When BaPo (Fm-3m) is calculated with HSE06 hybrid DFT, the cell volume V is 371.4 Å³ and the number of formula units Z is 4.

We ran revPBE on In2AlAs3 (Imm2) and found that its cell volume V is 338.6 Å³ and its number of formula units Z is 2.

We ran rVV10 on Rb2LiAsF6 (Fm-3m) and found that its cell volume V is 592.4 Å³, its number of atoms in the cell is 40 and its volume per atom is 14.81 Å³.

When Pd2ScSb (Immm) is calculated with DFT (PBEsol), the cell volume V is 138.2 Å³, the number of atoms in the cell is 8 and the volume per atom is 17.28 Å³.

We ran DFT (PBEsol) on Ra2LaMoO6 (Fm-3m) and found that its cell volume V is 642.7 Å³ and its number of formula units Z is 4.

We ran r2SCAN meta-GGA on ZrTiC2 (Pmmn) and found that its cell volume V (8 atoms) is 93.24 Å³.

We ran r2SCAN meta-GGA on ReZrP (Pnma) and found that its cell volume V is 188.5 Å³ and its number of atoms in the cell is 12.

When InBaCsTe3 (C2/m) is calculated with r2SCAN+rVV10, the cell volume V is 1056 Å³, the number of atoms in the cell is 24 and the volume per atom is 44.00 Å³.